DFT results

[DFT (r2SCAN)] thorium osmium boride ThOs2B2 (Fddd): net moment per formula unit = 0.00 μB
[hybrid DFT (HSE06)] ZnBeGeS4 (I-4): net moment per formula unit = 0.00 μB
[DFT (r2SCAN)] silver magnesium palladium oxide Ag4MgPd3O8 (C2/m): net moment per formula unit = 0.78 μB
[DFT (r2SCAN)] CoAl2 intermetallic (P-3m1) (remark: other calculations of this phase find no net moment): net moment per formula unit = 0.81 μB
[DFT (r2SCAN)] lead dysprosium tantalum oxide Pb2DyTaO6 (R3) (remark: 4f moments left out): net moment per formula unit = 0.00 μB
[DFT-PBEsol] PtNiCu2 intermetallic (R3m): net moment per formula unit = 0.36 μB
[PBE+U] potassium copper cobalt fluoride KCu2CoF7 (C2/c): net moment per formula unit = 0.00 μB
[r2SCAN+rVV10] AgZn2GaSe4 (I-42m): net moment per formula unit = 0.00 μB
[r2SCAN+rVV10] MnCo2Ni intermetallic (Pmm2) (remark: another spin order may be lower): net moment per formula unit = 7.70 μB
[hybrid DFT (HSE06)] scandium oxyiodide (P4/m): net moment per formula unit = 0.00 μB
[PBE+U] Co2CrVO6 (C2): net moment per formula unit = 0.00 μB
[DFT (r2SCAN)] NiPd (P-6m2): net moment per formula unit = 1.19 μB